Computed values

Within r2SCAN+rVV10, Sb25As5Te45Se25 glass (remark: a learned potential made the glass; its conductivities tend to be high) is found to have a Cahill-Pohl lower limit to the thermal conductivity at room temperature of 0.23 W m-1 K-1, a Cahill–Pohl κ_min(T → ∞) of 0.23 W m-1 K-1, a P-wave velocity VP of 2.12 km/s and a shear-wave velocity VS of 1.10 km/s.
Within HSEsol, Cs1 K2 O8 P2 Sc1 [P-3m1] (+2.4% [11-20] uniaxial strain, lateral dimensions fixed) is found to have a calculated lowest direct bandgap of 6.187 eV, an energy difference ΔE with respect to the unstrained lattice of 4.281 meV per atom and a uniaxial stress (+ tensile, − compressive) of 3.870 GPa.
Within DFT (LDA), As1 O5 Ta1 [P4/n] (remark: doubtful: it includes the strain energy of another functional's geometry) is found to have an E_f of -2.3 eV/atom.
Within r2SCAN+U, Cs2Co2PaO6 [P21/m] is found to have a Cs 5p orbital occupancy per atom of 5.9, a mean energy of the filled cesium 5p states measured from the valence band edge of -7.54 eV, a Co 3d orbital occupancy per atom of 7.0, a mean energy of the filled cobalt 3d states measured from the valence band edge of -3.99 eV, a Pa 6d orbital occupancy per atom of 1.7 and a mean energy of the filled protactinium 6d states measured from the valence band edge of -3.62 eV.
Within DFT-r2SCAN, a (01-11)-oriented surface of C1 Ge2 Ti6 [P-3m1] is found to have a surface energy γ of 1.8 J/m².
Within DFT-HSE06, Br2 Cs5 P2 [Cmce] is found to have a largest magnitude of the magnetisation integrated over one P-centred atomic sphere of 0.14 μ_B.
The (110) surface of CdF2 [P42/mnm] (7.2 Å film) was studied in SevenNet-0 (machine-learned potential), where its surface energy γ equals 0.3 J/m².
Within DFT-r2SCAN, Rb2ZnSi2O6 [C2221] is found to have an elastic constant C11 of 63.1 GPa, an elastic constant C12 of 37.3 GPa, an elastic constant C13 of 41.3 GPa, an elastic constant C22 of 113 GPa, an elastic constant C23 of 36.5 GPa and an elastic constant C33 of 156 GPa.
Within DFT-r2SCAN, Ge2 Pd8 S1 [C2/m] is found to have a plasma frequency of 3.81 eV, a Fermi-surface rms average of vF of 4.95 ×10⁵ m/s, a ρ0 × λ of 17.9 ×10⁻¹⁶ Ω m², a ħω_p,min of 2.96 eV, a maximum plasma energy ħω_p of 4.45 eV and a ρλ product along the best axis of 15.3 ×10⁻¹⁶ Ω m².
Within DFT-r2SCAN, Au2 Ga8 Pt3 [Cmmm] is found to have a Pt 5d orbital occupancy per atom of 9.0, a normalized first moment of the occupied Pt 5d projected density of states about EF of -4.13 eV, an Au 5d orbital occupancy per atom of 9.5, a normalized first moment of the occupied Au 5d projected density of states about EF of -5.85 eV, a Ga 4s orbital occupancy per atom of 1.2 and a normalized first moment of the occupied Ga 4s projected density of states about EF of -6.82 eV.
The (101) surface of CaAg4Al8 [I4/mmm] was studied in DFT-r2SCAN, where its surface energy γ equals 0.9 J/m².
Within DFT-r2SCAN, A15 V3Si [Pm-3n] is found to have a principal component of the electric field gradient at the vanadium site of 2.81 ×10²¹ V/m², an asymmetry parameter η of the V EFG tensor of 0.00, an abs(CQ) for V of 3.54 MHz, a highest NQR transition frequency for V of 0.758 MHz and a principal component of the electric field gradient at the silicon site of 0.00 ×10²¹ V/m².
Within r2SCAN+rVV10, a cubic nickel monoaluminide (110)/monoclinic niobium pentoxide (001) stack is found to have a minimum interfacial distance of 1.80 Å and an interface dipole potential of -0.17 eV.
half-Heusler NbRhSn (T/K = 300) was studied in DFT-r2SCAN, where its lattice thermal conductivity κL equals 18 W m-1 K-1, its monoisotopic lattice thermal conductivity equals 18 W m-1 K-1, its κL at 100 nm grain size equals 9.5 W m-1 K-1, its thermal diffusivity of the lattice equals 9.0 mm²/s, its volumetric heat capacity at constant volume equals 1.99 MJ/(m³ K) and its anharmonic phonon linewidth as a percentage of phonon frequency (weighted by heat capacity) equals 0.47.
Within DFT-HSE06, YbBe2AsP [P3m1] is found to have a calculated energy band gap of 0.6 eV.
Within DFT-r2SCAN, Al3 Ge2 Hf3 Ir1 [P-62m] is found to have an average Bader volume of Hf of 15.0 Å^3, an average Bader volume of Ir of 33.3 Å^3, an average Bader volume of Al of 7.6 Å^3 and an average Bader volume of Ge of 26.1 Å^3.